DFT results

Task: estimate the DFT (PBEsol) result for BaAgSn (space group P-6m2).
Answer: bulk modulus 37 GPa

Task: estimate the DFT (PBEsol) result for Ti₃RuPt₂Fe₃Al₃ (space group Imm2, no. 44).
Answer: bulk modulus 212 GPa

Task: estimate the DFT (PBEsol) result for La2GaSi3 (space group Pmm2).
Answer: bulk modulus 84 GPa

Q: What does HSE06 hybrid DFT give for Al4PAs3 (space group C2/m)?
A: The bulk modulus is 96 GPa.

Q: What does r2SCAN meta-GGA give for rubidium niobate (RbNbO₃) (space group P4mm, no. 99)?
A: The bulk modulus is 62 GPa.

Task: estimate the r2SCAN+rVV10 result for C₂₈H₃₂O₄S₂ (space group P1̄, no. 2).
Answer: bulk modulus 12 GPa

Task: estimate the r2SCAN meta-GGA result for Sc₃Ga₄ (space group Immm, no. 71).
Answer: bulk modulus 83 GPa

Q: What does r2SCAN meta-GGA give for Ba6Mg23In (space group Fm-3m)?
A: The bulk modulus is 26 GPa.

Task: estimate the DFT (PBEsol) result for Ag₅Pb (space group R32, no. 155).
Answer: bulk modulus 98 GPa

Task: estimate the r2SCAN meta-GGA result for NaMgAs (space group F-43m).
Answer: bulk modulus 44 GPa

Task: estimate the r2SCAN+rVV10 result for Y₄GaPTe₂ (space group P2/m, no. 10).
Answer: bulk modulus 69 GPa

Task: estimate the r2SCAN meta-GGA result for IrZnGe₂ (space group Cmcm, no. 63).
Answer: bulk modulus 143 GPa

Q: What does r2SCAN meta-GGA give for Ti₆N (space group P3̄1m, no. 162)?
A: The bulk modulus is 140 GPa.

Task: estimate the r2SCAN meta-GGA result for Rb₂UWSb₂O₁₂ (space group Pmc2₁, no. 26).
Answer: bulk modulus 85 GPa

Q: What does r2SCAN meta-GGA give for Ti2Bi3Sb (space group Fmm2)?
A: The bulk modulus is 76 GPa.

Task: estimate the r2SCAN meta-GGA result for SrRhAl₄Si₂ (space group P4/mmm, no. 123).
Answer: bulk modulus 95 GPa